Calculated properties

1. MgFeCrO4 (P4122): r2SCANh total spin moment per formula unit 2.00 μB
2. Th3P4-type Th3As4: r2SCAN total spin moment per formula unit 0.00 μB